Computed values

formula & symmetry & case & functional & result \\
\hline
hexagonal Rh3CaB2 & P6/mmm & at 600 K & r²SCAN & median vg (heat carriers, lowest-κ direction) 2.0 km s⁻¹; κ-weighted median phonon lifetime for transport along the least conductive direction 4.4 ps \\
CuTaO3 & C2/m & at 300 K & r²SCAN & median speed of heat-carrying phonons along the highest-κ direction 2.2 km s⁻¹; median phonon lifetime (heat-carrying modes, κ_max direction) 27 ps \\
orthorhombic calcium bismuth tantalate (CaBi2Ta2O9) & Cmc2_1 & at 300 K & r²SCAN & median speed of heat-carrying phonons along the highest-κ direction 1.6 km s⁻¹; median phonon lifetime (heat-carrying modes, κ_max direction) 1.3 ps \\
orthorhombic MgBaTe2O7 & Ama2 & at 600 K & r²SCAN & median speed of heat-carrying phonons along the highest-κ direction 2.3 km s⁻¹; median phonon lifetime (heat-carrying modes, κ_max direction) 2.8 ps \\
triclinic copper(II) selenate (CuSeO4) & P-1 & at 300 K & r²SCAN & median speed of heat-carrying phonons along the highest-κ direction 2.3 km s⁻¹ \\
köttigite (Zn3(AsO4)2·8H2O) & - & at 300 K & r2SCAN+rVV10 & median group velocity of heat-carrying phonons 2.7 km s⁻¹; median τ of heat-carrying phonons 6.5 ps \\
monoclinic ScY2Na3Se6 & C2/m & at 300 K & r2SCAN+rVV10 & median vg (heat carriers, lowest-κ direction) 1.0 km s⁻¹; κ-weighted median phonon lifetime for transport along the least conductive direction 9.2 ps \\
CaHI & P4/nmm & at 300 K & r2SCAN+rVV10 & median vg (heat carriers, lowest-κ direction) 0.95 km s⁻¹; κ-weighted median phonon lifetime for transport along the least conductive direction 23 ps \\
ScNbO4 & C2/m & at 300 K & r²SCAN & median speed of heat-carrying phonons along the highest-κ direction 3.0 km s⁻¹; median phonon lifetime (heat-carrying modes, κ_max direction) 7.2 ps \\
orthorhombic IrRhMg2O8 & Cmmm & at 600 K & r²SCAN & median speed of heat-carrying phonons along the highest-κ direction 3.4 km s⁻¹; median phonon lifetime (heat-carrying modes, κ_max direction) 4.6 ps \\
BaY2Te4 & Pnma & at 300 K & r2SCAN+rVV10 & median speed of heat-carrying phonons along the highest-κ direction 1.1 km s⁻¹; median phonon lifetime (heat-carrying modes, κ_max direction) 11 ps \\
α-lithium gallium oxide & R-3m & at 300 K & r²SCAN & median speed of heat-carrying phonons along the highest-κ direction 3.5 km s⁻¹; median phonon lifetime (heat-carrying modes, κ_max direction) 3.2 ps \\
orthorhombic In2Te2S & Imm2 & at 300 K & r2SCAN+rVV10 & median vg (heat carriers, lowest-κ direction) 0.93 km s⁻¹; κ-weighted median phonon lifetime for transport along the least conductive direction 23 ps \\
monoclinic RbAuI4O12 & C2 & at 300 K & r²SCAN & median speed of heat-carrying phonons along the highest-κ direction 1.1 km s⁻¹; median phonon lifetime (heat-carrying modes, κ_max direction) 6.2 ps \\
monoclinic NiNb2Se2S4 & C2/m & at 300 K & r2SCAN+rVV10 & median vg (heat carriers, lowest-κ direction) 1.3 km s⁻¹; κ-weighted median phonon lifetime for transport along the least conductive direction 61 ps \\
tetragonal AlNaTe2 & I4/mcm & at 300 K & r2SCAN+rVV10 & median vg (heat carriers, lowest-κ direction) 1.1 km s⁻¹; κ-weighted median phonon lifetime for transport along the least conductive direction 3.2 ps \\
monoclinic W2CrTe2Se4 & Pc & at 300 K & r2SCAN+rVV10 & median speed of heat-carrying phonons along the highest-κ direction 2.1 km s⁻¹; median phonon lifetime (heat-carrying modes, κ_max direction) 40 ps \\
Sr2CuO2I2 & I4/mmm & at 600 K & r2SCAN+rVV10 & median speed of heat-carrying phonons along the highest-κ direction 1.9 km s⁻¹; median phonon lifetime (heat-carrying modes, κ_max direction) 4.1 ps \\
monoclinic BaB2S4 & P2_1/c & at 600 K & r²SCAN & median vg (heat carriers, lowest-κ direction) 1.6 km s⁻¹; κ-weighted median phonon lifetime for transport along the least conductive direction 7.7 ps \\
monoclinic GdSO5H & P2_1/c & at 300 K & r²SCAN & median group velocity of heat-carrying phonons 2.8 km s⁻¹; median τ of heat-carrying phonons 4.9 ps \\
monoclinic hafnium tritelluride (HfTe3) & P2_1/m & at 600 K & r2SCAN+rVV10 & median speed of heat-carrying phonons along the highest-κ direction 1.4 km s⁻¹; median phonon lifetime (heat-carrying modes, κ_max direction) 7.3 ps \\
W3MoS8 & P-6m2 & at 600 K & r2SCAN+rVV10 & median speed of heat-carrying phonons along the highest-κ direction 2.5 km s⁻¹; median phonon lifetime (heat-carrying modes, κ_max direction) 35 ps \\
tetragonal CrSrSi4O10 & P4/ncc & at 300 K & r2SCAN+U & median speed of heat-carrying phonons along the highest-κ direction 1.8 km s⁻¹ \\
monoclinic Pt2Sr3O6 & C2/c & at 300 K & r²SCAN & median vg (heat carriers, lowest-κ direction) 1.7 km s⁻¹; κ-weighted median phonon lifetime for transport along the least conductive direction 14 ps \\